CuSi₂P₃ in Cc, no. 9 by HSE06 + SOC -> intrinsic electrical conductivity divided by the relaxation time at 600 K 0.00073 ×10¹⁸ per Ω m s, intrinsic electrical conductivity divided by the relaxation time at 900 K 0.033 ×10¹⁸ per Ω m s
Hf₂O₉As₂ in C2/m, no. 12 by DFT-HSE06 -> HSE06 lattice thermal conductivity in the a direction at 300 K from the phonon BTE 4.15 W m⁻¹ K⁻¹, lattice thermal conductivity along the b axis at 300 K from the Boltzmann transport equation with HSE06 7.33 W m⁻¹ K⁻¹, lattice thermal conductivity along the c axis at 300 K (BTE, HSE06) 3.22 W m⁻¹ K⁻¹, phonon mean free path at 50% cumulative lattice thermal conductivity at 300 K (BTE, HSE06) 42.3 nm, mean phonon thermal conductivity κ_ph at 300 K for isotopically pure material (Boltzmann transport, HSE06) 5.27 W m⁻¹ K⁻¹, HSE06-BTE ratio of four-phonon to total scattering for heat-conducting modes at T = 300 K 13.8 %
InRh₃Nb₂ in P4/mmm, no. 123 by DFT-r2SCAN (remark: metallic, and in good metals electrons carry most of the heat) -> ratio of bulk to shear moduli (K/G) 2.65, longitudinal elastic wave velocity (v_l) 5.46 km s⁻¹, transverse speed of sound 2.73 km s⁻¹, average elastic wave velocity v_m 3.07 km s⁻¹, Debye temperature 363 K, theoretical minimum κ_L 0.96 W m⁻¹ K⁻¹
ZnNi₂Ca₂ in Immm, no. 71 by DFT-r2SCAN (remark: metallic, and in good metals electrons carry most of the heat) -> ratio of bulk to shear moduli (K/G) 2.14, longitudinal elastic wave velocity (v_l) 4.77 km s⁻¹, transverse speed of sound 2.56 km s⁻¹, average elastic wave velocity v_m 2.86 km s⁻¹, Debye temperature 320 K, theoretical minimum κ_L 0.78 W m⁻¹ K⁻¹
CdCu₂SiSe₃S in Cm, no. 8 by DFT-r2SCAN -> Froehlich coupling parameter of the electron polaron 0.288, binding energy of the electron polaron 7.5 meV, polaron-renormalized electron effective mass 0.14 m_0, hole Fröhlich coupling constant 0.682, hole polaron binding energy 18 meV
α-ZnP2O6 in C2/c, holes by r2SCAN + SOC -> (PF/τ)_max (300 K) 17 ×10¹⁰ W/(m K² s), (PF/τ)_max (600 K) 24 ×10¹⁰ W/(m K² s), (PF/τ)_max (900 K) 25 ×10¹⁰ W/(m K² s)
TiAl₂AgLiSi₃O₁₂ in P2₁, no. 4 by DFT-r2SCAN -> total magnetic moment per atom 0.00 μ_B/atom
WHf₂N₃ in I4/mmm, no. 139 by DFT-HSE06 -> theoretical bandgap 0.00 eV
Ag₂SeO₄ (011)/PrOI (001) junction by r2SCAN+rVV10 -> work of interfacial separation 0.37 J/m2, shortest distance across the interface 3.03 Å, interface dipole 0.59 eV
PtCa₃Sr in Pmn2₁, no. 31 by r2SCAN+rVV10 -> exfoliation energy normalised by in-plane area 56.7 meV/Å², energy of exfoliation 305 meV atom⁻¹, density of states D(E_F) of the free-standing layer 0.75 per eV per atom, monolayer work function 2.69 eV, vertical distance between the top and bottom atoms of a layer 4.97 Å
B2 RhY by DFT-r2SCAN -> mass density 7.98 g/cm3, energy above the lowest-energy combination of other phases -82 meV atom⁻¹, DOS at the Fermi level 0.44 per eV per atom
Sn₄PbS₈ in R-3m, no. 166 by DFT-HSE06 -> theoretical E_g^SOC 0.00 eV
AuPd₄Mn in Cmmm, no. 65 by DFT-r2SCAN -> largest spin magnetic moment in an atom-centered sphere 4.25 μ_B
SrCs₂BrCl₃ in Immm, no. 71 by r2SCAN+rVV10 -> energy separation between the two highest valence bands 0.00 eV
ZnNi₂Co in I4/mmm, no. 139, neutral Zn-on-Ni antisite defect, 32-atom cell by DFT-PBEsol -> mean radial displacement of the defect's first coordination shell (positive outward) 0.024 Å, greatest distance moved by any host atom 0.029 Å
BaRh2Si9 in C2/c, Rh vacancy, site 4e at 0 0.57 0.25 by r2SCAN with HSE06 band edges (remark: further charges may be stable) -> charge-state transition level (0/-) referenced to the VBM 0.34 eV, charge-state transition level (0/-) under the CBM 0.00 eV
Zn₅HfSc₂ in I4/mmm, no. 139 by DFT-r2SCAN -> total magnetic moment per atom 0.07 μ_B/atom
RhYF₇ in P2₁/c, no. 14 by DFT-HSE06 -> maximum absolute local magnetic moment on Rh (atomic-sphere integration) 0.61 μ_B
Ag4Mn3O8 in R32 by HSE06, on the structure from r2SCAN+U -> high-frequency relative permittivity 6.79
clinoenstatite (magnesium metasilicate) in P2₁/c, no. 14 by DFT-r2SCAN -> energy separation between the two highest valence bands 0.00 eV
AuBiTe in P213, (001) surface, 13.8 Å film by DFT-HSE06 -> work function φ 4.32 eV
diamond-cubic Ge in Fd-3m, interstitial Fe by r2SCAN with HSE06 band edges (remark: further charges may be stable) -> unpaired electron count at charge +1 3, unpaired electron count at charge 0 2
Td-tantalum iridium telluride by r2SCAN+rVV10 -> closest Ir–Te contact distance 2.65 Å, closest Ta–Te contact distance 2.65 Å
CsReOF6 in P21/c by DFT-r2SCAN -> electron effective mass at 3° from the c axis 36 m_0, electron effective mass along b 50 m_0
Tl₂PdBr₆ in Fm-3m, no. 225 by DFT-PBEsol -> volume per atom 28.6 Å^3/atom
VLaI₅O₁₆ in P2₁/c, no. 14 by revPBE+D3 -> V spin magnetic moment m_s 0.66 μ_B
Pt₂PdAgO₆ in Cmmm, no. 65 by DFT-r2SCAN -> spontaneous magnetization 0.077 T, spin polarization at E_F -30 %
B₂AsN in R3m, no. 160 by DFT-PBEsol -> mean density of states in a window of roughly ±0.2 eV centred on E_F 0.069 states/eV per atom
GaZn₃Pt₂Ca₂ in Cm, no. 8 by DFT-r2SCAN -> formation energy per atom -0.70 eV per atom
InP/Hg₀.₁₈₇₅Zn₀.₄₃₇₅Mg₀.₃₇₅S₀.₀₆₂₅Se₀.₅Te₀.₄₃₇₅ interface, strained to InP (110) by HSE06 + SOC -> VBM of InP relative to Hg₀.₁₈₇₅Zn₀.₄₃₇₅Mg₀.₃₇₅S₀.₀₆₂₅Se₀.₅Te₀.₄₃₇₅ -0.034 eV, theoretical band gap E_g of InP 1.384 eV, theoretical band gap E_g of Hg₀.₁₈₇₅Zn₀.₄₃₇₅Mg₀.₃₇₅S₀.₀₆₂₅Se₀.₅Te₀.₄₃₇₅ 1.700 eV
Cu₃Ag₃P₂S₈ in P1, no. 1 by DFT-r2SCAN -> high-frequency relative permittivity 7.51, phonon contribution to the static permittivity 2.05, optical index n 2.74, n_max − n_min 0.080, reflectance in the transparent region below the gap 0.216, high-frequency polarizability α_∞ 50.2 Å³ per formula unit
Ga₅As₃Te₃ in Cm, no. 8 by DFT-HSE06 -> theoretical E_g^dir 0.86 eV, theoretical E_g^SOC 0.72 eV